Computed values

formula; space group; functional; longitudinal acoustic velocity (polycrystalline average) [km s⁻¹]; isotropic aggregate VS [km s⁻¹]; elastic-constant Debye temperature TD [K]
tetragonal ordered Hf₂.₅Zr₀.₅As₄; I4̄; PBEsol; 4.706; 2.655; 332.2
orthorhombic TaV₂W₃; Amm2; PBEsol; 4.875; 2.299; 311.8
monoclinic MgVSe₂; C2/m; r2SCAN; 5.275; 3.096; 378.8